Simulation summary

| crystal | symmetry | functional | result |
|---|---|---|---|
| monoclinic InSb2S4Cl | C2/m | HSE06 | unit cell volume 819.2 Å³; number of atoms in the cell 32 |
| orthorhombic Nb9Mn2Ge8 | Pnma | r²SCAN | conventional cell volume (76 atoms) 1247 Å³ |
| Ca2Rh2Sb | C2/c | MACE-MPA-0 (machine-learned potential) | unit-cell volume (20 atoms) 448.4 Å³; volume per atom 22.42 Å³ |
| ferroelectric LiTaO3 | R3c | r²SCAN | volume of the unit cell (hexagonal axes) 315.3 Å³; number of atoms in the cell 30 |
| monoclinic ordered WTaGe1.5Si2.5 | Pm | PBEsol | unit cell volume 172.9 Å³; number of atoms in the cell 12 |
| trigonal Ti2Rh3Ga | P-3m1 | r²SCAN | volume of the unit cell 171.5 Å³; number of atoms in the cell 12 |
| Ga3AlP2As2 | Fmm2 | r2SCANh | unit cell volume (32 atoms) 684.4 Å³ |
| trigonal Pd7Ag2 | P-31m | EAM (force field) | unit cell volume (9 atoms) 136.2 Å³ |
| tetragonal NdPtAl2Si | I4mm | PBE | unit-cell volume 191.6 Å³; number of formula units Z 2 |
| trigonal CaTiO | P-3m1 | r²SCAN | unit cell volume 93.84 Å³; number of formula units Z 2 |
| Ta5Ru6Sb | Immm | r²SCAN | cell volume V 379.2 Å³; number of atoms in the cell 24; volume per atom 15.80 Å³ |
| tetragonal Sc2PdCu2 | I4/mmm | r²SCAN | unit-cell volume (Z = 2) 160.8 Å³ |
| rhombohedral Al7N2P4As | R3m | HSE06 | unit cell volume (hexagonal axes, Z = 3) 743.1 Å³; volume per atom 17.69 Å³ |
| hexagonal YHg2 | P-62m | PBEsol | volume of the unit cell 207.5 Å³; number of formula units Z 3; volume per atom 23.05 Å³ |
| cubic KCaZrTaO6 | F-43m | AM05 | cell volume 529.8 Å³; number of atoms in the cell 40 |
| Ca2MnGe2 | C2/m | r²SCAN | unit cell volume (Z = 4) 449.4 Å³ |
| rhombohedral HfZrVN2 | R3m | PET-OMAD-S (machine-learned potential) | unit cell volume (hexagonal axes) 185.6 Å³; number of formula units Z 3 |
| TiSi2 | Pnma | r²SCAN | volume of the unit cell 173.2 Å³; number of formula units Z 4 |
| rhombohedral BiCrF6 | R-3 | r2SCAN+U | conventional cell volume (hexagonal axes, Z = 3) 270.7 Å³; volume per atom 11.28 Å³ |
| monoclinic Ca5Pd2 | C2/c | r²SCAN | unit cell volume 842.5 Å³; number of formula units Z 4; volume per atom 30.09 Å³ |
| tetragonal HfFeIr2Co2Al2 | P-4m2 | r²SCAN | volume of the conventional unit cell (Z = 1) 110.2 Å³ |
| monoclinic SrYScTe4 | P2/m | r2SCAN+rVV10 | unit cell volume (7 atoms) 239.5 Å³ |
| triclinic Bi2O(SO4)2 | P-1 | r²SCAN | unit cell volume (Z = 6) 1069 Å³; volume per atom 13.70 Å³ |
| Fe3PtPd4 | P4/mmm | PBEsol | volume of the conventional unit cell 109.4 Å³; number of atoms in the cell 8 |